## Te (tellurium) (Pm-3m, no. 221)
rSCAN results
remark: doubtful: it includes the strain energy of another functional's geometry
energy difference ΔE with respect to the P3121 phase: 83.37 meV atom⁻¹